Within r2SCAN, Li₂YNpF₈ (I-4, #82) is found to have a ΔHf of -3.93 eV/atom.
Within r2SCAN+rVV10, Cs₅USe₅ (C2/m, #12) is found to have a ΔHf of -1.38 eV/atom.
Ti₈Sn₂Sb (C2/m, #12) was studied in r2SCAN, where its ΔHf equals -0.35 eV/atom.
AlH₃ (R-3c, #167) was studied in HSE06, where its ΔHf equals -0.04 eV/atom. When it is measured, the formation enthalpy is -12 kJ/mol (298 K, calorimetry).
Within r2SCAN, ZrZnGe (Pnma) is found to have a ΔHf of -0.58 eV/atom.
Within r2SCAN+D3(BJ)-ATM, ZnHfO₃ (R3c, #161) is found to have a ΔHf of -2.89 eV/atom.
Within r2SCAN, Ba₂AuF₆ (Cmce, #64) is found to have a ΔHf of -3.10 eV/atom.
Within PBEsol, RbKNa₄H₆ (C2/m, #12) is found to have a ΔHf of -0.19 eV/atom.
Within r2SCAN+U+rVV10, CsTlCoCl₆ (C2, #5) is found to have a ΔHf of -1.26 eV/atom.
Within PBEsol, IrNi₆Cu₅ (Immm, #71) is found to have a ΔHf of 0.05 eV/atom.
Within MS2, PbZrSi₂O₇ (C2, #5) (remark: doubtful: it includes the strain energy of another functional's geometry) is found to have a ΔHf of -2.80 eV/atom.
Within PBEsol, Ti2ZrPd4Ge2Si2 (Immm) is found to have a ΔHf of -0.83 eV/atom.
Ti₃Ta₃Ge₄ (Amm2, #38) was studied in OFR2 (remark: doubtful: it includes the strain energy of another functional's geometry), where its ΔHf equals -0.56 eV/atom.
Within r2SCAN+rVV10, FrAg₃S₂ (P-3m1, #164) is found to have a ΔHf of -0.47 eV/atom.
Within r2SCAN, Sr₂La₂Ag₂Se₅S (C2/m, #12) is found to have a ΔHf of -1.80 eV/atom.
Ca₄SmO(BO₃)₃ (Cm, #8) was studied in r2SCAN, where its ΔHf equals -3.22 eV/atom.
Within PET-OMat-S (machine-learned potential), IrTi₄Al₅ (P4/mmm, #123) is found to have a ΔHf of -0.51 eV/atom.
Within r2SCAN, KGe2AsTe (P42) is found to have a ΔHf of -0.36 eV/atom.
Within r2SCAN, Mg₆Ga₂Al (C2/m, #12) is found to have a ΔHf of -0.04 eV/atom.
Sc₆FeTe₂ (P-62m, #189) was studied in r2SCAN, where its ΔHf equals -0.65 eV/atom.
Within r2SCAN, LiMg2ScSe4 (P2/m) is found to have a ΔHf of -1.61 eV/atom.
Mg₆IrCu₂ (P-3m1, #164) was studied in r2SCAN, where its ΔHf equals -0.08 eV/atom.
Within r2SCAN, SrAl₂S₄ (I422, #97) is found to have a ΔHf of -1.67 eV/atom.
TiNbVN₃ (Cm, #8) was studied in r2SCAN+SOC, where its ΔHf equals -1.38 eV/atom.
ZnAl₂SeS₃ (P1, #1) was studied in r2SCAN, where its ΔHf equals -1.14 eV/atom.
Gd2AuBi4 (P-4m2) was studied in r2SCAN+rVV10, where its ΔHf equals -0.64 eV/atom.
Within r2SCAN+rVV10, ordered Mg₀.₈Hg₀.₂S (R-3m, #166) is found to have a ΔHf of -1.35 eV/atom.
MgMnSn (Pnma) was studied in r2SCAN, where its ΔHf equals -0.12 eV/atom.
Rb3Np3SnSe8 (P2/m) was studied in r2SCAN+rVV10, where its ΔHf equals -1.51 eV/atom.
FeAsF₆ (R-3, #148) was studied in HSE06 (remark: not the ground state), where its ΔHf equals -2.29 eV/atom.
Ga₂MoO₆ (P4₂/mnm, #136) was studied in r2SCAN, where its ΔHf equals -2.01 eV/atom.
CdHgC₄N₄SeS₃ (P1, #1) was studied in r2SCAN+D3(BJ)-ATM (remark: doubtful: it includes the strain energy of another functional's geometry), where its ΔHf equals 0.12 eV/atom.